| Formula | Symmetry | Theory | Result |
|---|---|---|---|
| YTaO4 | P-4m2 | DFT-PBEsol | unit-cell volume 67.47 Å³; number of atoms in the cell 6 |
| AsSeI | C2/m | rVV10 | unit cell volume (Z = 4) 369.2 Å³; volume per atom 30.77 Å³ |